Calculations on Sc₃BN₄ in Cmc2₁ with DFT (LDA) yield a cell volume of 351.8 Å³, a number of formula units Z of 4 and a volume per atom of 10.99 Å³.
With PET-OMat-S (machine-learned potential), we obtain for Ti₂ZrHf₃N₆ in P1̄ a volume of the conventional unit cell of 133.7 Å³, a number of formula units Z of 1 and a volume per atom of 11.14 Å³.
Calculations on AlFe₃O₆ in R3 with PET-OMat-S (machine-learned potential) yield a unit cell volume (hexagonal axes) of 302.8 Å³, a number of formula units Z of 3 and a volume per atom of 10.09 Å³.
Calculations on Al₇Ga₂₄SbN₃₂ in P1 with r²SCANh yield a unit cell volume (Z = 1) of 720.0 Å³.
With DFT (r2SCAN), we obtain for Al₄La₃SrO₁₂ in Im3̄m a conventional cell volume of 435.2 Å³ and a number of atoms in the cell of 40.
Calculations on La₈P₃NS₃ in R3̄m with DFT (r2SCAN) yield a volume of the unit cell (hexagonal axes) of 1233 Å³ and a number of formula units Z of 3.
With MACE-MPA-0 (machine-learned potential), we obtain for CuCo₄Nb in F4̄3m a conventional cell volume (Z = 4) of 291.3 Å³.
With DFT (PBEsol), we obtain for Pt₂RuNb in P4/mmm a volume of the conventional unit cell (4 atoms) of 59.58 Å³ and a volume per atom of 14.90 Å³.
With MACE-MPA-0 (machine-learned potential), we obtain for ZnIr₃Y₂ in R3̄m a unit cell volume (hexagonal axes, 18 atoms) of 326.4 Å³ and a volume per atom of 18.14 Å³.
Calculations on perovskite strontium metagermanate with revPBE+D3 yield a conventional cell volume (5 atoms) of 56.10 Å³ and a volume per atom of 11.22 Å³.
With DFT (r2SCAN), we obtain for SrY2Sn9 in P4/mmm a cell volume V of 320.4 Å³ and a number of atoms in the cell of 12.
With DFT (PBEsol), we obtain for In2Sn in Fm-3m a cell volume V of 355.6 Å³ and a number of atoms in the cell of 12.
With SevenNet-l3i5+D3(BJ) (machine-learned potential), we obtain for AlInN₂ in Pmn2₁ a unit cell volume of 102.8 Å³ and a number of formula units Z of 2.
With DFT (r2SCAN), we obtain for Zn₄Sc₃La in P4/mmm a cell volume V of 164.3 Å³ and a number of formula units Z of 1.
Calculations on Ti₂AsF in P4bm with r²SCAN+rVV10 yield a unit-cell volume of 382.8 Å³ and a number of atoms in the cell of 24.
Calculations on PdCoBaAs₂ in I4̄m2 with DFT (PBEsol) (remark: not the ground state) yield a conventional cell volume (Z = 2) of 205.1 Å³.